Computed values

compound & space group & method & result \\
\hline
tetragonal lithium beryllium aluminum sulfide LiBe$_2$AlS$_4$ & No. 82 & r²SCAN & conventional cell volume (16 atoms) 266.7 Å³ \\
cubic perovskite CsYbCl3 & Pm-3m & BLYP+D3(BJ) & conventional cell volume 158.9 Å³; number of formula units Z 1; volume per atom 31.78 Å³ \\
orthorhombic cesium silver antimonide Cs$_2$AgSb & No. 63 & HSEsol & conventional cell volume (16 atoms) 677.9 Å³ \\
orthorhombic Pb$_2$CdSeTe$_2$ & No. 44 & GGA-PBEsol & conventional cell volume 354.2 Å³; number of formula units Z 2 \\
monoclinic Cd$_3$Be$_3$SSe$_5$ & No. 8 & r²SCAN & conventional cell volume (24 atoms) 530.5 Å³; volume per atom 22.10 Å³ \\
cubic Ag$_3$PSe$_4$ & No. 215 & MACE-MPA-0 (machine-learned potential) & conventional cell volume 208.1 Å³; number of formula units Z 1 \\
hexagonal potassium iridium oxide KIrO$_2$ & No. 194 & r²SCAN & conventional cell volume (Z = 2) 103.0 Å³ \\
CsLiPbF6 & P312 & r2SCAN+rVV10 & conventional cell volume (Z = 1) 167.3 Å³ \\
rhombohedral GeSi$_4$ & No. 160 & GGA-PBEsol & conventional cell volume (hexagonal axes) 615.7 Å³; number of formula units Z 6; volume per atom 20.52 Å³ \\
SnGeSi4N8 & Pm & GFN1-xTB (tight binding) & conventional cell volume 165.0 Å³; number of atoms in the cell 14 \\
monoclinic rubidium zirconium molybdenum oxide Rb$_2$ZrMo$_3$O$_{12}$ & No. 15 & r²SCAN & conventional cell volume (72 atoms) 1323 Å³ \\
tetragonal rubidium palladium hydride Rb$_2$PdH$_2$ & No. 139 & TM & conventional cell volume (10 atoms) 226.2 Å³ \\
orthorhombic Tl$_2$PdCl$_3$Br & No. 38 & HSE & conventional cell volume (14 atoms) 466.3 Å³; volume per atom 33.30 Å³ \\
cubic Mg-Zr-Ru-In compound MgZrRuIn & No. 216 & r²SCAN & conventional cell volume (Z = 4) 290.1 Å³; volume per atom 18.13 Å³ \\
trigonal indium gallium phosphide In$_5$GaP$_6$ & No. 157 & GGA-PBE & conventional cell volume 305.2 Å³; number of atoms in the cell 12 \\
monoclinic In$_4$AlBPAs$_5$ & No. 8 & PET-MAD-S 1.6 (machine-learned potential) & conventional cell volume 579.2 Å³; number of formula units Z 2; volume per atom 24.13 Å³ \\
Ba2Al3GaTe8 & P-42m & HISS & conventional cell volume (14 atoms) 496.1 Å³ \\
tetragonal barium nitride BaN$_2$ & No. 136 & r2SCAN+D3 & conventional cell volume (Z = 2) 118.0 Å³ \\
In4AlAs5 & I-4 & SevenNet-0 (machine-learned potential) & conventional cell volume (20 atoms) 566.1 Å³; volume per atom 28.31 Å³ \\
rhombohedral Al$_3$AsS$_3$ & No. 160 & r²SCAN & conventional cell volume (hexagonal axes) 419.7 Å³; number of atoms in the cell 21 \\
orthorhombic ZrTaBN & No. 63 & GGA-PBE & conventional cell volume 189.0 Å³; number of formula units Z 4 \\
LiAg3O4 & P2/m & r²SCAN & conventional cell volume (Z = 1) 103.0 Å³ \\
hexagonal zinc indium scandium oxide Zn$_2$InScO$_5$ & No. 194 & SevenNet-l3i5 (machine-learned potential) & conventional cell volume 234.2 Å³; number of formula units Z 2 \\
orthorhombic Ta-Nb-Pt compound Ta$_3$Nb$_5$Pt$_2$ & No. 38 & HISS & conventional cell volume 345.6 Å³; number of formula units Z 2 \\